DFT results

Rb2LiAsF6 (Fm-3m) / PBEsol / unit cell volume: 583.3 Å³ / number of atoms in the cell: 40
La3Rh2Ge4 (C2/m) / r²SCAN / unit cell volume (18 atoms): 412.2 Å³ / volume per atom: 22.90 Å³
TiNb2N3 (P-3m1) / PBE / unit cell volume (Z = 2): 124.7 Å³
TaIr7 (Fm-3m) / r²SCAN / unit cell volume: 467.3 Å³ / number of formula units Z: 4
Ta2CN (C2/m) / PBE / unit cell volume: 176.3 Å³ / number of atoms in the cell: 16 / volume per atom: 11.02 Å³
SrMg3In (Fm-3m) / r²SCAN / unit cell volume: 3210 Å³ / number of formula units Z: 24
ordered Sn0.75Si0.25O2 (C2) / PBEsol / unit cell volume (24 atoms): 509.8 Å³
VZn3 (Fmmm) / HSE06 / unit cell volume: 237.6 Å³ / number of atoms in the cell: 16 / volume per atom: 14.85 Å³
CuAl3 (Pm-3m) / WC / unit cell volume (Z = 1): 58.84 Å³ / volume per atom: 14.71 Å³
LaCuIn2Si (Imm2) / HISS / unit cell volume (10 atoms): 219.2 Å³
half-Heusler TiNiSi / PBEsol / unit cell volume: 168.2 Å³ / number of formula units Z: 4
Na2CdSi (F-43m) / LDA / unit cell volume: 305.3 Å³ / number of atoms in the cell: 16 / volume per atom: 19.08 Å³
Mg2Sc2O5 (C2/m) / r²SCAN / unit cell volume: 400.3 Å³ / number of formula units Z: 4
ScAlAs2 (P3m1) / LDA / unit cell volume (Z = 1): 98.85 Å³
Pt3Sn2Sb4 (Pm) / r²SCAN / unit cell volume: 425.9 Å³ / number of formula units Z: 2
NaTiVO4 (Pnma) / r²SCAN / unit cell volume: 288.4 Å³ / number of formula units Z: 4
Li7H3O2 (I4/mmm) / r²SCAN / unit cell volume (Z = 2): 235.4 Å³ / volume per atom: 9.810 Å³
Al3Sn (I4/mmm) / PBE+D3(BJ) / unit cell volume: 151.1 Å³ / number of formula units Z: 2 / volume per atom: 18.88 Å³
LiSrSb (P4/nmm) / r²SCAN / unit cell volume (6 atoms): 167.3 Å³
AlCrO3(AsO4) (P1) / r²SCAN / unit cell volume (10 atoms): 120.8 Å³
SnPbF4 (P4/mmm) / PET-MAD-S 1.6 (machine-learned potential) / unit cell volume (6 atoms): 101.1 Å³
ScRuH (Pmma) / r²SCAN / unit cell volume (Z = 2): 71.40 Å³
TiNi3 (P63/mmc) / r²SCAN / unit cell volume: 91.45 Å³ / number of atoms in the cell: 8 / volume per atom: 11.43 Å³
Hf3Sn (P6_3/mmc) / r²SCAN / unit cell volume (Z = 2): 171.7 Å³